Calculated properties

Task: estimate the PET-OMat-S (machine-learned potential) result for Sn2Te3 in P1.
Answer: unit cell volume (10 atoms) 342.0 Å³

Task: estimate the vdW-DF-cx result for TlSnBr3 in R3c (remark: doubtful: it relaxed to a cell whose proportions differ from the given one's by over 8%).
Answer: volume of the conventional unit cell (hexagonal axes) 1074 Å³ and number of atoms in the cell 30

Task: estimate the r2SCAN+U+rVV10 result for FeZnCl4 in R-3m.
Answer: conventional cell volume (hexagonal axes) 382.3 Å³ and number of formula units Z 3

Q: What does PBE+rVV10L give for Bi2SbSe3 in P3m1?
A: The unit cell volume (Z = 2) is 352.3 Å³ and the volume per atom is 29.36 Å³.